francium plutonium oxide (Fr2PuO5) in P4/mmm, #123 was studied in r²SCAN+U, where its net moment equals 0.00 μB/formula unit.